## Sr2ZnGeS5 in P21/c
r2SCAN results
cell volume: 1703 Å³
number of atoms in the cell: 72

## Ti3Co2In in P4/mmm
r2SCAN results
unit cell volume: 91.44 Å³
number of atoms in the cell: 6